r2SCAN run on ordered SrPt2Ga1.5Al0.5(101) surface (P-4m2), terminated by half a layer of Sr over PtAl finished: WF = 2.94 eV
r2SCAN with spin–orbit coupling run on Ba2Cd2As3 (C2/m), electrons (remark: The undoped crystal's own electrons and holes change the coefficient by 10 μV/K or more up to 10¹⁹ per cm³ at 600 K and up to 10¹⁹ at 900 K, and the second set's often at heavier doping and lower temperature too. Those values hang on the gap, and on giving electrons and holes the same relaxation time. r2SCAN usually makes a gap too narrow. HSE06 gives these bands a gap of 0.65 eV) finished: Seebeck coefficient at 300 K and a carrier concentration of 1e+18 cm⁻³ = -394 uV/K, Seebeck coefficient at 300 K and a carrier concentration of 1e+19 cm⁻³ = -215 uV/K, Seebeck coefficient at 300 K and a carrier concentration of 1e+20 cm⁻³ = -79 uV/K, Seebeck coefficient at 300 K and a carrier concentration of 1e+21 cm⁻³ = -3 uV/K